First-principles data

LaPdGa2Ge (Imm2) | r²SCAN | 450 nm reflectance: 57 % | 550 nm reflectance: 55 % | 633 nm reflectance: 54 % | 650 nm reflectance: 54 %
In2O (P-3m1) | DFT-LDA (remark: doubtful: it includes the strain energy of another functional's geometry) | E_f: -0.78 eV atom⁻¹